Simulation summary

Task: estimate the DFT-PBEsol result for MgYAlPb2 [P3m1].
Answer: density of states within about 0.2 eV of the Fermi level 0.210 states/eV per atom, shear modulus (Hill average) 25.02 GPa, Young's modulus (Hill average) 64.73 GPa, elastic constant C11 86.44 GPa, elastic constant C12 37.43 GPa and elastic constant C13 34.66 GPa

Task: estimate the DFT-r2SCAN result for SrScAu2 [Fm-3m].
Answer: plasma frequency 5.77 eV, rms Fermi velocity 6.03 ×10⁵ m/s and resistivity times mean free path 9.47 ×10⁻¹⁶ Ω m²

Task: estimate the HSE06 + spin-orbit coupling result for mobile holes (h⁺) in Cs₂LiAsO₄ [Cmc2₁, no. 36] (remark: The holes are so heavy that they may hop rather than move in bands, which the calculation assumes).
Answer: highest power factor over relaxation time (300 K) 10 ×10¹⁰ W/(m K² s), highest power factor over relaxation time (600 K) 12 ×10¹⁰ W/(m K² s) and highest power factor over relaxation time (900 K) 12 ×10¹⁰ W/(m K² s)

Q: What does mBEEF give for a (100)-oriented SrLaAgSe₃ surface [P2₁/m, no. 11] (15.3 Å thick layer) (remark: doubtful: it includes the strain energy of another functional's geometry)?
A: The surface energy is 0.55 J/m2.

Task: estimate the r2SCAN+rVV10 result for C23H28NO3P [P1].
Answer: electron mass (at 2° from a) 3.5 m_e and electron mass (at 10° from [011]) 34 m_e

Task: estimate the DFT-r2SCAN result for Er₂Au₂Sn [P4₂/mnm, no. 136].
Answer: plasma frequency 3.25 eV, rms Fermi velocity 5.55 ×10⁵ m/s, resistivity times mean free path 28.5 ×10⁻¹⁶ Ω m², lowest plasma frequency 2.81 eV, highest plasma frequency 3.99 eV and resistivity times mean free path along best axis 17.9 ×10⁻¹⁶ Ω m²

Task: estimate the DFT-PBEsol result for InGa3BBi5 [R3m].
Answer: density of states within about 0.2 eV of the Fermi level 0.162 states/eV per atom

Task: estimate the DFT-r2SCAN result for the Cu_Pt–Pt_Cu double antisite in Ba₃Y₂Cu₂PtO₁₀ [C2/m, no. 12] (charge: 0).
Answer: energy to exchange two nearby atoms 1.22 eV

Q: What does DFT-HSE06 give for Li₂Cr₃(P₂O₇)₂ [P1̄, no. 2]?
A: The sizes of the largest moments within atomic spheres (Cr) is 3.15 μB.

Task: estimate the r2SCAN+rVV10 result for Fr₂NiSe₂ [Immm, no. 71].
Answer: hole mass (along b) 1.2 m_e, hole mass (along a) 1.7 m_e and hole mass (along c) 2.1 m_e

Task: estimate the r2SCAN+U result for ZnCoGeO₄ [P4₁22, no. 91].
Answer: energy above hull 30 meV/atom and density 5.91 g/cm³

Task: estimate the DFT-r2SCAN result for SrPtOsO6 [P312].
Answer: sizes of spin moments (with spin-orbit coupling, Os) 0.79 μB and net spin moment (with spin-orbit coupling) 1.89 μB per formula unit

Task: estimate the DFT-r2SCAN result for MgZr₂Ga [P4/mmm, no. 123].
Answer: permittivity at 633 nm (ε1) 0.54 and permittivity at 633 nm (ε2) 16

Task: estimate the DFT-r2SCAN result for Sc₈N₅ [R3̄m, no. 166].
Answer: plasma energy 3.1 eV, root mean square Fermi speed 0.33 ×10⁶ m/s, states of both spins at Fermi level 0.49 per eV per atom, electron phonon coupling lambda 0.32, transport electron phonon coupling 0.35 and phonon energy below which half of the transport coupling lies 34 meV

Q: What does MACE-MPA-0 (machine-learned potential) give for a (110)-oriented anatase-type zirconium(IV) oxide surface (5.7 Å thick layer)?
A: The surface energy is 1.21 J/m2.
Experimentally, ZrO2 (monoclinic, P21/c) has a mean surface energy of 2.9 J/m² (surface enthalpy, hydrated surface, averaged over facets, calorimetry on nanoparticles).

Q: What does r2SCAN+SOC give for Pt₃AuZn₂ [P4/mmm, no. 123]?
A: The volume is 14.8 Å³/atom.